[PBEsol+DMFT] tetragonal CaLaFe4Ge4 (calcium lanthanum iron germanide) in P4/mmm: Sommerfeld coefficient = 120.8 mJ/(mol K²)
[PBEsol+DMFT] CrAl12 in Im-3: Sommerfeld coefficient = 9.78 mJ/(mol K²)
[DFT (r2SCAN)] Ti3Mn5P4 in Pm: energy above hull (E_hull) = 14 meV per atom, energy of cohesion = 4.56 eV atom⁻¹, DOS(E_F) = 0.51 per eV per atom, bare Sommerfeld coefficient = 14.5 mJ/(mol K²), density ρ = 5.84 g/cm^3
[DFT (r2SCAN)] tetragonal ordered TiTa2.5Nb0.5 in I4/mmm: energy above hull (E_hull) = 61 meV per atom, energy of cohesion = 6.89 eV atom⁻¹, DOS(E_F) = 1.35 per eV per atom, bare Sommerfeld coefficient = 12.76 mJ/(mol K²), density ρ = 12.74 g/cm^3, heat of formation with spin-orbit effects included = 0.048 eV atom⁻¹
[DFT (r2SCAN)] tetragonal SrNi4GeP2 in P4/mmm: energy above hull (E_hull) = 78 meV per atom, energy of cohesion = 4.49 eV atom⁻¹, DOS(E_F) = 0.66 per eV per atom, bare Sommerfeld coefficient = 12.32 mJ/(mol K²), density ρ = 6.10 g/cm^3
[DFT (r2SCAN)] hexagonal Hf-Zr-Mn-Bi compound Hf3Zr3MnBi2 in P-62m: energy above hull (E_hull) = 0.0 meV per atom, energy of cohesion = 5.20 eV atom⁻¹, DOS(E_F) = 0.46 per eV per atom, bare Sommerfeld coefficient = 9.72 mJ/(mol K²), density ρ = 10.64 g/cm^3, heat of formation with spin-orbit effects included = -0.298 eV atom⁻¹
[PBEsol+DMFT] hexagonal Ti2InN (titanium indium nitride) in P6_3/mmc: Sommerfeld coefficient = 6.924 mJ/(mol K²)
[DFT (r2SCAN)] ZrCuGa2 in Cmcm: energy above hull (E_hull) = 43 meV per atom, energy of cohesion = 4.27 eV atom⁻¹, DOS(E_F) = 0.44 per eV per atom, bare Sommerfeld coefficient = 4.12 mJ/(mol K²), density ρ = 7.66 g/cm^3
[PBEsol+DMFT] trigonal ordered Mo0.5W0.5Al5 in P312, 1/1 superlattice: Sommerfeld coefficient = 2.442 mJ/(mol K²)
[DFT (r2SCAN)] monoclinic Ba2Cu2O3 (barium copper oxide) in C2/m: phonon entropy S_ph(50 K) = 33.6 J/(mol K), phonon entropy S_ph(100 K) = 89.6 J/(mol K), phonon entropy S_ph(200 K) = 173.6 J/(mol K), phonon entropy S_ph(298 K) = 231.7 J/(mol K), phonon entropy S_ph(600 K) = 344.4 J/(mol K), phonon entropy S_ph(1000 K) = 431.2 J/(mol K)
[r2SCAN+rVV10] triclinic C20H28AuS6 in P-1: energy above hull (E_hull) = 91 meV per atom, energy of cohesion = 4.47 eV atom⁻¹, DOS(E_F) = 0.06 per eV per atom, bare Sommerfeld coefficient = 8.2 mJ/(mol K²), density ρ = 1.99 g/cm^3, heat of formation with spin-orbit effects included = -0.078 eV atom⁻¹
[r2SCAN+rVV10] monoclinic Nb3WSe8 (niobium tungsten selenide) in Cm: energy above hull (E_hull) = 12 meV per atom, energy of cohesion = 5.09 eV atom⁻¹, DOS(E_F) = 0.15 per eV per atom, bare Sommerfeld coefficient = 4.3 mJ/(mol K²), density ρ = 6.93 g/cm^3, heat of formation with spin-orbit effects included = -0.893 eV atom⁻¹